Calculated properties

## Mg2Ag2Bi (P4/mbm)
r²SCAN results
hull distance: 131 meV per atom
atomisation energy per atom: 2.37 eV per atom
total DOS at the Fermi energy: 0.44 per eV per atom
Sommerfeld parameter γ from the bare DOS at E_F: 5.15 mJ/(mol K²)
theoretical density: 7.43 g/cm³
formation enthalpy with spin-orbit coupling: -0.065 eV per atom

## NiIr5 (Pmmn, orthorhombic)
r²SCAN results
hull distance: 38 meV per atom
atomisation energy per atom: 6.68 eV per atom
total DOS at the Fermi energy: 1.17 per eV per atom
Sommerfeld parameter γ from the bare DOS at E_F: 16.56 mJ/(mol K²)
theoretical density: 20.62 g/cm³
formation enthalpy with spin-orbit coupling: 0.020 eV per atom

## NiAuAl2 (P4/mmm, tetragonal)
r²SCAN results
hull distance: 78 meV per atom
atomisation energy per atom: 4.28 eV per atom
total DOS at the Fermi energy: 0.23 per eV per atom
Sommerfeld parameter γ from the bare DOS at E_F: 2.16 mJ/(mol K²)
theoretical density: 9.29 g/cm³
formation enthalpy with spin-orbit coupling: -0.477 eV per atom

## ThCr2Si2-type NdCo2Si2
r²SCAN results
hull distance: 5 meV per atom
total DOS at the Fermi energy: 0.47 per eV per atom
Sommerfeld parameter γ from the bare DOS at E_F: 5.50 mJ/(mol K²)
theoretical density: 6.91 g/cm³

## YSc12Al3 (P4/mmm, tetragonal)
r²SCAN results
hull distance: 70 meV per atom
atomisation energy per atom: 4.10 eV per atom
total DOS at the Fermi energy: 0.89 per eV per atom
Sommerfeld parameter γ from the bare DOS at E_F: 33.6 mJ/(mol K²)
theoretical density: 3.18 g/cm³

## MnNi3Al4 (P4/mmm, tetragonal)
r²SCAN results
hull distance: 7 meV per atom
atomisation energy per atom: 4.53 eV per atom
total DOS at the Fermi energy: 0.43 per eV per atom
Sommerfeld parameter γ from the bare DOS at E_F: 8.08 mJ/(mol K²)
theoretical density: 5.75 g/cm³

## Pd5Pt2In2 (C2/m, monoclinic)
r²SCAN results
hull distance: 74 meV per atom
atomisation energy per atom: 4.44 eV per atom
total DOS at the Fermi energy: 0.47 per eV per atom
Sommerfeld parameter γ from the bare DOS at E_F: 10.08 mJ/(mol K²)
theoretical density: 13.28 g/cm³
formation enthalpy with spin-orbit coupling: -0.359 eV per atom

## Mg5PdAu2In2 (P4/mbm, tetragonal)
r²SCAN results
hull distance: 70 meV per atom
atomisation energy per atom: 2.84 eV per atom
total DOS at the Fermi energy: 0.30 per eV per atom
Sommerfeld parameter γ from the bare DOS at E_F: 7.1 mJ/(mol K²)
theoretical density: 7.00 g/cm³
formation enthalpy with spin-orbit coupling: -0.418 eV per atom